First-principles data

[optB88-vdW] alpha-tin selenide (Pnma, No. 62): volume of the conventional unit cell = 228.6 Å³, number of formula units Z = 4
[r2SCAN meta-GGA] Ti₄AgGa₃ (P4/mmm, No. 123): volume of the unit cell = 126.3 Å³, number of atoms in the cell = 8
[r2SCAN+rVV10] ScFeGa₅ (P4/mmm, No. 123): unit cell volume (7 atoms) = 109.9 Å³
[rev-vdW-DF2] B2 ScRh (Pm-3m): cell volume V (Z = 1) = 32.90 Å³
[SevenNet-0 (machine-learned potential)] HfZrWC₂ (R3m, No. 160): cell volume V (hexagonal axes, Z = 3) = 209.2 Å³
[r2SCAN+rVV10] Ag2HgGeSe4 (I-42m): unit-cell volume (Z = 2) = 417.9 Å³, volume per atom = 26.12 Å³
[r2SCAN meta-GGA] Tl₂TiF₆ (P3̄m1, No. 164): volume of the unit cell = 145.1 Å³, number of atoms in the cell = 9
[MACE-MPA-0 (machine-learned potential)] Pd₃In (P6₃/mmc, No. 194): cell volume = 132.7 Å³, number of formula units Z = 2
[DFT (PBEsol)] Ag₃Al₅ (Amm2, No. 38): cell volume V (Z = 2) = 260.7 Å³
[r2SCAN meta-GGA] FrFeF₆ (R3̄, No. 148): cell volume (hexagonal axes, Z = 3) = 417.6 Å³
[DFT (PBEsol)] Ca₆Si₂SO (C2/m, No. 12): unit-cell volume (Z = 2) = 473.4 Å³
[CHGNet 0.3.0 (machine-learned potential)] Co₅CuAl₄ (P4/mmm, No. 123): conventional cell volume (Z = 1) = 115.8 Å³
[r2SCAN meta-GGA] NiCu₈ (I4/mmm, No. 139): unit cell volume (Z = 2) = 203.9 Å³
[DFT (PBE)] InCu₃O₂ (Pmma, No. 51): unit cell volume (12 atoms) = 194.2 Å³
[DFT (PBEsol)] Ir₂AgRu₄ (Imm2, No. 44): cell volume = 195.6 Å³, number of atoms in the cell = 14
[SevenNet-0 (machine-learned potential)] TiAuZn₂ (P4/mmm, No. 123): volume of the unit cell = 63.77 Å³, number of formula units Z = 1
[DFT (PBEsol)] TiO2 (P3221): volume of the unit cell = 176.6 Å³, number of formula units Z = 3
[r2SCAN+rVV10] CsReO4 (Pbcn): unit cell volume = 519.6 Å³, number of formula units Z = 4
[SCAN+rVV10] MoIr (P4/mmm): unit cell volume (2 atoms) = 28.67 Å³, volume per atom = 14.34 Å³
[r2SCAN meta-GGA] Li₂BaW₂O₈ (P321, No. 150): cell volume (Z = 1) = 225.7 Å³, volume per atom = 17.36 Å³
[PBE+D3(BJ)] Nb₂Br₅Cl₃ (Cm, No. 8): unit cell volume = 546.2 Å³, number of formula units Z = 2, volume per atom = 27.31 Å³
[r2SCAN meta-GGA] NiZn₁₁Ga₂ (C2/m, No. 12): conventional cell volume (28 atoms) = 406.3 Å³
[B3LYP] Ga2Ti8GeO21 (Imm2): unit cell volume (64 atoms) = 883.2 Å³
[r2SCAN+rVV10] Mg₅STe₄ (R3m, No. 160): volume of the unit cell (hexagonal axes) = 930.8 Å³, number of formula units Z = 3
[PBE0] Sb₂O₂Se (I4/mmm, No. 139): volume of the conventional unit cell = 166.0 Å³, number of atoms in the cell = 10
[r2SCAN+rVV10] cadmium stannate (Cd₂SnO₄) (Pbam, No. 55): unit cell volume = 175.7 Å³, number of atoms in the cell = 14
[PBE+D3(BJ)] TiVS₄ (P3̄m1, No. 164): volume of the unit cell (Z = 1) = 101.7 Å³, volume per atom = 16.96 Å³
[r2SCAN+D3(BJ)] B₃AlP₄ (Cm, No. 8): unit cell volume = 217.6 Å³, number of formula units Z = 2, volume per atom = 13.60 Å³
[r2SCAN+rVV10] CuHg₂GaSe₄ (I4̄, No. 82): unit cell volume (16 atoms) = 399.4 Å³
[AM05] W₂GaC (P6₃/mmc, No. 194): unit-cell volume (Z = 2) = 103.9 Å³
[r2SCAN meta-GGA] Mg₃Pd₄ (R3̄, No. 148): conventional cell volume (hexagonal axes) = 650.2 Å³, number of atoms in the cell = 42, volume per atom = 15.48 Å³
[r2SCAN meta-GGA] SrZnSn₂ (P2₁/m, No. 11): unit cell volume (Z = 2) = 218.7 Å³